sodium ferrite (NaFeO2) [P41212, no. 92] was studied in r²SCAN+U and HSE06 (remark: signs depend on the cell's orientation), where its piezoelectric strain tensor component d14 equals 0.5 pC/N. Within r²SCAN+rVV10 and r²SCAN, Ge4SeSnTe4 [R3m, no. 160] (remark: signs depend on the cell's orientation) is found to have a piezoelectric strain tensor component d15 of 136 pC/N, a piezoelectric strain tensor component d22 of 42.9 pC/N, a piezoelectric strain tensor component d31 of -13.0 pC/N and a piezoelectric strain tensor component d33 of 66.9 pC/N. SeTe2 [R3m, no. 160] was studied in r²SCAN+rVV10 and r²SCAN (remark: signs depend on the cell's orientation), where its piezoelectric strain tensor component d15 equals 32.3 pC/N, its piezoelectric strain tensor component d22 equals -21.3 pC/N, its piezoelectric strain tensor component d31 equals 1.0 pC/N and its piezoelectric strain tensor component d33 equals -15.1 pC/N. Within DFT-r2SCAN, AgMgO4P [I-4, no. 82] (remark: signs depend on the cell's orientation) is found to have a piezoelectric strain tensor component d14 of -8.4 pC/N, a piezoelectric strain tensor component d15 of 0.5 pC/N, a piezoelectric strain tensor component d31 of 3.0 pC/N and a piezoelectric strain tensor component d36 of -13.1 pC/N. Within r²SCAN+U and PBEsol+U, S8SnV4 [F-43m, no. 216] (remark: signs depend on the cell's orientation) is found to have a piezoelectric strain tensor component d34 of -1.0 pC/N and a piezoelectric strain tensor component d36 of 1.9 pC/N. Ag4O4STe [P213, no. 198] was studied in DFT-r2SCAN (remark: signs depend on the cell's orientation), where its piezoelectric strain tensor component d14 equals -2.8 pC/N. Within DFT-r2SCAN, MgHfWO6 [P42nm] (remark: signs depend on the cell's orientation) is found to have a piezoelectric strain tensor component d15 of -1.5 pC/N, a piezoelectric strain tensor component d31 of -0.1 pC/N and a piezoelectric strain tensor component d33 of -0.2 pC/N. CoFe4MgO8 [R3m, no. 160] was studied in r²SCAN+U and HSE06 (remark: signs depend on the cell's orientation), where its piezoelectric strain tensor component d15 equals 0.4 pC/N, its piezoelectric strain tensor component d22 equals -0.9 pC/N, its piezoelectric strain tensor component d31 equals 0.2 pC/N and its piezoelectric strain tensor component d33 equals -0.8 pC/N.